Computed values

At the r²SCAN level, Mn2CoGe5 (P-4n2, no. 118) shows an average formation energy E_f for a vacancy set of 0.30 eV.
At the r²SCAN level, an iron dopant on a germanium site in Ti2GeO6 (C2/c, no. 15) (substitution level 1/4) (remark: doubtful: it includes the strain energy of another functional's geometry) shows a substitution energy E_sub of 2.31 eV.
According to r2SCAN + spin-orbit coupling, Ag2GaAlO4 (I-4, no. 82) (remark: The undoped crystal's own electrons and holes change the coefficient by 10 μV/K or more up to 10¹⁸ per cm³ at 600 K and up to 10¹⁹ at 900 K, and the second set's often at heavier doping and lower temperature too. Those values, of which some even have their sign reversed, hang on the gap, and on giving electrons and holes the same relaxation time. r2SCAN usually makes a gap too narrow. HSE06 gives these bands a gap of 1.95 eV) has an intrinsic Seebeck coefficient at 600 K of -546 uV/K and an intrinsic Seebeck coefficient at 900 K of -374 uV/K.
According to r2SCAN+rVV10, tetragonal MoSi2(110) grown on L12 VRh3(111) has an ideal work of separation of 5.02 J m⁻², a shortest distance across the interface of 2.48 angstrom and a contact potential of -0.95 eV.